Computed values

formula	symmetry	functional	remark	result
a-TaAlZrOx (Ta:Al:Zr = 50:31:19)	-	r2SCAN+rVV10	a learned potential made the glass	density 6.366 g/cm³; Young's modulus 109.640 GPa; mean coordination of the cations 5.536; mean bond length 1.964 Å; formation energy -3.180 eV/atom
titanium monosulfide	P-6m2	DFT (PBEsol)	-	lowest optical phonon at the zone centre (negative if imaginary) 344.3 cm⁻¹